At the r²SCAN level, VPd₆Zn (P4/mmm) shows a Zn NQCC (absolute value) of 2.03 MHz and a frequency of the uppermost Zn NQR line of 0.609 MHz.